Calculated properties

PdV2Te6, sheet
functional: DFT (PBEsol)
density of states within about 0.4 eV of the Fermi level: 0.522 states/eV per atom

HfZrCu2Ga2 (space group P-6m2), uniaxial [0001] strain of -1%
functional: optB88-vdW
density of states within about 0.4 eV of the Fermi level: 0.673 states/eV per atom